First-principles data

Tl3Y2ScTe6 (space group C2/m)
functional: r2SCAN+rVV10
unit cell volume (24 atoms): 794.9 Å³

WMo3S4Se4 (space group P3m1)
functional: r2SCAN+D3(BJ)
unit cell volume (12 atoms): 229.6 Å³
volume per atom: 19.14 Å³

Sc3AuIn2 (space group P4/mmm)
functional: HSE06
remark: doubtful: it relaxed to a cell whose proportions differ from the given one's by over 8%
unit cell volume (6 atoms): 129.7 Å³
volume per atom: 21.61 Å³

CBr4 (space group C2/c)
functional: PET-OMat-S+D3(BJ) (machine-learned potential)
unit cell volume: 599.2 Å³
number of atoms in the cell: 20

ZnSnSSe (space group P4/mmm)
functional: PBE
unit cell volume: 89.15 Å³
number of formula units Z: 1

In4AlN5 (space group R3m)
functional: SevenNet-l3i5 (machine-learned potential)
unit cell volume (hexagonal axes): 450.3 Å³
number of atoms in the cell: 30

AlNbO4 (space group Cmmm)
functional: HSE06
unit cell volume (12 atoms): 122.8 Å³

LiZr2GaAl4 (space group P4/mmm)
functional: r2SCAN
unit cell volume: 136.0 Å³
number of atoms in the cell: 8

orthorhombic BaNb2O6 (space group C2221)
functional: HSE06
unit cell volume: 993.6 Å³
number of atoms in the cell: 72

Hf3BN2 (space group Immm)
functional: r2SCAN
unit cell volume (Z = 2): 148.1 Å³
volume per atom: 12.34 Å³

Zr2Pt2SnSi (space group R3m)
functional: PBEsol
unit cell volume (hexagonal axes): 358.1 Å³
number of atoms in the cell: 18
volume per atom: 19.90 Å³

Ti3Co5Al4 (space group Pmm2)
functional: PBEsol
unit cell volume (12 atoms): 152.1 Å³

ThCr2Si2-type BaPd2As2 (space group I4/mmm)
functional: r2SCAN+rVV10
unit cell volume (10 atoms): 209.2 Å³
volume per atom: 20.92 Å³

K4NaCe3S8 (space group R-3m)
functional: r2SCAN+rVV10
unit cell volume (hexagonal axes, Z = 3): 1284 Å³
volume per atom: 26.76 Å³

SnGeS3 (space group P21/c)
functional: rev-vdW-DF2
unit cell volume (Z = 4): 489.6 Å³
volume per atom: 24.48 Å³

FrAgSnCl2F4 (space group C2)
functional: r2SCAN
unit cell volume (Z = 2): 462.9 Å³

Cu3NbSe3Te (space group R3m)
functional: LDA
unit cell volume (hexagonal axes, Z = 3): 520.3 Å³
volume per atom: 21.68 Å³

TmPd2Sb (space group Fm-3m)
functional: r2SCAN
unit cell volume: 302.6 Å³
number of atoms in the cell: 16

Zr2Cd3 (space group P4/nmm)
functional: HSE06
unit cell volume: 216.3 Å³
number of formula units Z: 2
volume per atom: 21.63 Å³

rock salt AlAs (space group Fm-3m)
functional: PET-OMat-S (machine-learned potential)
unit cell volume (Z = 4): 149.5 Å³

Nd2O2Te (space group I4/mmm)
functional: HSE06
unit cell volume (10 atoms): 212.3 Å³

LiC (space group P63/mmc)
functional: MACE-MPA-0 (machine-learned potential)
unit cell volume (4 atoms): 51.63 Å³

Mg2InHf3Ir6 (space group Immm)
functional: PBEsol
unit cell volume: 386.7 Å³
number of formula units Z: 2

Sn5C3Ge2 (space group P3m1)
functional: PBE
unit cell volume: 213.2 Å³
number of atoms in the cell: 10

InGa3As2SbP (space group Pm)
functional: LDA
unit cell volume: 193.6 Å³
number of atoms in the cell: 8
volume per atom: 24.20 Å³

In4Al3As4P3 (space group R3m)
functional: PET-OMAD-S (machine-learned potential)
unit cell volume (hexagonal axes, 42 atoms): 1037 Å³

MoSSe (space group P-6m2)
functional: MACE-MPA-0+D3(BJ) (machine-learned potential)
unit cell volume (6 atoms): 113.7 Å³

Na3Np4O12 (space group C2/c)
functional: r2SCAN
unit cell volume (76 atoms): 1129 Å³
volume per atom: 14.86 Å³

Al3GaSb4 (space group P3m1)
functional: MACE-MPA-0 (machine-learned potential)
unit cell volume: 239.1 Å³
number of formula units Z: 1

CuGaSeTe (space group I212121)
functional: PET-OMat-S+D3(BJ) (machine-learned potential)
unit cell volume (16 atoms): 388.3 Å³

Sr3GeS4 (space group R3m)
functional: r2SCAN+rVV10
unit cell volume (hexagonal axes, 24 atoms): 634.8 Å³

double perovskite Ba2CdWO6
functional: MACE-MPA-0 (machine-learned potential)
unit cell volume: 615.9 Å³
number of atoms in the cell: 40